DFT results

## ordered Cd0.5Zn0.5Se (#8)
PBEsol results
formation energy: -0.61 eV/atom

## Ac2GeBr2 (#164)
r2SCAN+rVV10 results
formation energy: -1.71 eV/atom

## YHf3N5 (R3)
r2SCAN results
formation energy: -1.69 eV/atom

## Au3RbKCsAs2 (#166), 2/2 SL
LDA results
remark: doubtful: it includes the strain energy of another functional's geometry
formation energy: -0.45 eV/atom

## Ca2BN2H (#166)
r2SCAN results
formation energy: -1.16 eV/atom

## HgRb2AsI6 (#225)
r2SCAN+rVV10 results
formation energy: -0.79 eV/atom

## SrRu2GeP (I4mm)
HSE06 results
formation energy: -0.85 eV/atom

## ordered In0.2Al0.8Sb (#8)
r2SCAN+SOC results
formation energy: -0.26 eV/atom

## PtLa5Te4 (#139)
r2SCAN+rVV10 results
formation energy: -1.68 eV/atom

## Cu2GeO5 (#166)
r2SCAN results
formation energy: -0.87 eV/atom

## Mg2C2AsP3 (C2), no spin
HSE06 results
formation energy: 0.17 eV/atom

## Fe3O2F4 (#1)
r2SCAN+U results
formation energy: -2.20 eV/atom